DFT results

- monoclinic BaBi$_{2}$B$_{4}$O$_{10}$(010) slab (space group P2$_{1}$/c), outermost layer a half-occupied layer of O, subsurface O, BaBO$_{2}$, B, BO, Bi, O, Bi, BO, 2 O, 2 O, BO, Bi, O, Bi, BO, B, BaBO$_{2}$, O and 4 O: r²SCAN surface formation energy 0.82 J m-2
- AuAg (space group Pmma), (001) surface, 5.0 Å film: SevenNet-l3i5 (machine-learned potential) surface formation energy 0.69 J m-2
- Pd3As2 (space group Ibam), (010) surface, 20.5 Å film: GGA-PBEsol surface formation energy 0.76 J m-2
- cubic LaNiSb(210) slab (space group F-43m), no spin: r²SCAN surface formation energy 1.00 J m-2
- tetragonal V$_{4}$W$_{5}$(110) slab (space group I4/mmm), 13.0 Å film: vdW-DF (remark: doubtful: it includes the strain energy of another functional's geometry) surface formation energy 2.80 J m-2
- double perovskite caesium sodium bismuth chloride(111) slab: r²SCAN+rVV10 surface formation energy 0.29 J m-2
- orthorhombic ScMg$_{5}$(151) slab (space group Cmmm): r²SCAN surface formation energy 0.89 J m-2
- Gd2W2O9 (space group P21/c), (10-2) surface: r²SCAN surface formation energy 0.68 J m-2
- monoclinic Ni$_{3}$Sn$_{4}$(112) slab (space group C2/m), no spin: r²SCAN surface formation energy 1.07 J m-2
- triclinic Ba$_{3}$Mo$_{2}$O$_{2}$(PO$_{4}$)$_{4}$(01-1) slab (space group P-1), outermost layer O (out of BaO$_{2}$P), subsurface O, BaOP (out of BaO$_{2}$P) and 2 O: r²SCAN+U surface formation energy 0.55 J m-2
- cubic In$_{4}$AsP$_{3}$(310) slab (space group P-43m): r²SCAN+rVV10 surface formation energy 0.96 J m-2
- orthorhombic Ba$_{2}$ZnS$_{3}$(101) slab (space group Pnma), outermost layer a half-occupied layer of Zn, subsurface 2 S: r²SCAN+rVV10 surface formation energy 0.75 J m-2